ScAgTe$_2$ [P3m1] | PBEsol | unit cell volume (Z = 1) 112.0 Å³
CdSnS$_2$ [P4/mmm] | rev-vdW-DF2 | unit cell volume (Z = 1) 92.27 Å³ | volume per atom 23.07 Å³
TlBiS$_2$ [R-3m] | rev-vdW-DF2 | unit cell volume (hexagonal axes) 325.0 Å³ | number of atoms in the cell 12
CH$_4$N$_2$O [Pnma] | HSE06+D3 (remark: doubtful: two programs disagree under rVV10) | unit cell volume 261.7 Å³ | number of atoms in the cell 32
CoNi2B3 [C2/m] | PET-OMat-S (machine-learned potential) | unit cell volume 190.8 Å³ | number of atoms in the cell 24 | volume per atom 7.949 Å³
CaCr6Sn [R-3] | r²SCAN | unit cell volume (hexagonal axes, 24 atoms) 431.5 Å³
Mn2YGeSi [I4mm, no. 107] | LDA | unit cell volume (Z = 2) 151.3 Å³
alpha-Ga$_2$O$_3$ | CHGNet 0.3.0+D3(BJ) (machine-learned potential) | unit cell volume (hexagonal axes, 30 atoms) 295.5 Å³ | volume per atom 9.850 Å³
CaAl2ZrO6 [R32] | HSE06 | unit cell volume (hexagonal axes) 293.6 Å³ | number of atoms in the cell 30
Ni$_3$PbSn [Pnma] | r²SCAN | unit cell volume 310.2 Å³ | number of atoms in the cell 20
YMoN$_3$ [C2/c] | r²SCAN | unit cell volume (Z = 8) 596.0 Å³
γ-SnF2 [P41212] | LDA | unit cell volume 184.4 Å³ | number of formula units Z 4
UAg2Rb2S4 [C2/m, no. 12] | r2SCAN+rVV10 | unit cell volume (Z = 2) 453.8 Å³ | volume per atom 25.21 Å³
ScBN$_2$ [C2/m] | SevenNet-l3i5 (machine-learned potential) | unit cell volume 224.1 Å³ | number of atoms in the cell 24 | volume per atom 9.339 Å³
KNa$_2$Sb [R3m] | r²SCAN | unit cell volume (hexagonal axes) 445.2 Å³ | number of formula units Z 3 | volume per atom 37.10 Å³
ScMnPt$_6$ [P4/mmm] | r²SCAN | unit cell volume 122.9 Å³ | number of formula units Z 1
AgGaCl$_3$Br [P1] | SevenNet-0+D3(BJ) (machine-learned potential) | unit cell volume 167.2 Å³ | number of atoms in the cell 6
CsNa$_2$CuSe$_2$ [P4mm] | PET-MAD-S 1.6+D3(BJ) (machine-learned potential) | unit cell volume 180.3 Å³ | number of formula units Z 1
MgZn$_4$SSe$_4$ [R3m] | MACE-MPA-0 (machine-learned potential) | unit cell volume (hexagonal axes) 711.0 Å³ | number of formula units Z 3
CdGeN$_2$ [R3m] | MACE-MPA-0 (machine-learned potential) | unit cell volume (hexagonal axes, 12 atoms) 169.2 Å³
Ga2AlP3 [Imm2] | GFN1-xTB (tight binding) | unit cell volume (Z = 2) 265.1 Å³
InGaTe$_3$ [Cc] | PET-OMat-S+D3(BJ) (machine-learned potential) | unit cell volume 660.5 Å³ | number of atoms in the cell 20 | volume per atom 33.03 Å³
V$_2$ReMn [Fm-3m] | r²SCAN | unit cell volume (Z = 4) 215.7 Å³ | volume per atom 13.48 Å³
LiCaCl$_3$ [Cmc2$_1$] | PBE | unit cell volume 520.4 Å³ | number of atoms in the cell 20